Simulation summary

r²SCAN+rVV10 predicts that zinc titanium nitride (ZnTiN₂) (space group Pm) has a unit cell volume of 286.8 Å³ and a number of atoms in the cell of 24.
HSEsol gives sodium aluminum germanide (NaAlGe) (space group P4/nmm) a volume of the unit cell (6 atoms) of 125.3 Å³ and a volume per atom of 20.89 Å³.
PET-OMat-S (machine-learned potential) predicts that Pt₃Te₂Se₂S₂ (space group P1) has a volume of the conventional unit cell (Z = 1) of 199.8 Å³.
OFR2 predicts that intermetallic ZrMnPd₆ (space group P4/mmm) has a cell volume of 121.1 Å³ and a number of formula units Z of 1.
PBE+D3 predicts that rocksalt RbI (space group Fm3̄m) has a unit cell volume of 406.2 Å³ and a number of formula units Z of 4.
r²SCAN+rVV10 gives CuSe2Br (space group P21/c) a volume of the conventional unit cell (Z = 4) of 400.2 Å³.
LDA predicts that WMoSi4 (space group P4/mmm) has a cell volume V of 78.76 Å³, a number of atoms in the cell of 6 and a volume per atom of 13.13 Å³.
r²SCAN+rVV10 gives Y4SnTe4 (space group C2/m) a conventional cell volume of 585.5 Å³ and a number of formula units Z of 2.
MACE-MPA-0+D3(BJ) (machine-learned potential) predicts that magnesium mercury zinc sulfide (Mg₃Hg₃Zn₂S₈) (space group C2/m) has a unit cell volume (32 atoms) of 641.6 Å³.
B3LYP gives Ag₂Nb(S₂)(P₂S₆) (space group Pnma) a cell volume V (104 atoms) of 2443 Å³ and a volume per atom of 23.49 Å³.
PBEsol gives intermetallic V₂RhGa (space group P4/mmm) a volume of the unit cell (Z = 1) of 52.95 Å³.
r2SCAN predicts that CeFePN (space group P4/nmm) has a unit cell volume of 127.9 Å³, a number of atoms in the cell of 8 and a volume per atom of 15.99 Å³.
r2SCAN gives barium platinum iridium oxide (Ba₂Pt₃IrO₁₂) (space group C2/m) a conventional cell volume of 492.1 Å³, a number of atoms in the cell of 36 and a volume per atom of 13.67 Å³.
BEEF-vdW gives Sr2Si5N8 (space group Pmn21) a cell volume (Z = 2) of 370.8 Å³.
PET-OMAD-S (machine-learned potential) gives mercury zinc selenide (HgZnSe₂) (space group P6₃mc) a unit cell volume (8 atoms) of 203.5 Å³ and a volume per atom of 25.43 Å³.
r2SCAN predicts that gold tantalum sulfide (AuTa₂S₄) (space group Imm2) has a volume of the unit cell (14 atoms) of 298.3 Å³.
r2SCAN predicts that tin arsenide (Sn₃As₄) (space group I4̄3d) has a unit cell volume of 777.2 Å³, a number of atoms in the cell of 28 and a volume per atom of 27.76 Å³.
SevenNet-0 (machine-learned potential) predicts that PbSnSe2 (space group P4/nmm) has a unit cell volume (8 atoms) of 232.8 Å³.
SevenNet-0 (machine-learned potential) predicts that B20 CoSi (space group P2₁3) has a unit cell volume of 87.16 Å³, a number of formula units Z of 4 and a volume per atom of 10.89 Å³.
r²SCAN+rVV10 gives Pb3HgBr6 (space group P21/m) a cell volume (Z = 2) of 624.2 Å³.
r2SCAN predicts that Na7Be8MnSiO4(AsO4)7 (space group P1) has a unit-cell volume of 661.9 Å³ and a number of atoms in the cell of 56.
r2SCAN predicts that C16 Zr₂Ni (space group I4/mcm) has a volume of the unit cell (Z = 4) of 219.2 Å³.
r²SCAN+rVV10 predicts that cesium hafnium telluride (Cs₂HfTe₃) (space group Cmcm) has a volume of the unit cell of 1051 Å³, a number of formula units Z of 4 and a volume per atom of 43.78 Å³.
r2SCAN predicts that potassium mercury gold sulfide (KHgAu₅S₄) (space group P2/m) has a unit cell volume (Z = 1) of 337.3 Å³.